We ran DFT (r2SCAN) on CuRhScSi₂ (space group I4̄m2, no. 119) and found that its width of hyperbolic range is 0.00 eV and its mean interband ε2 from 800 to 2500 nm is 34.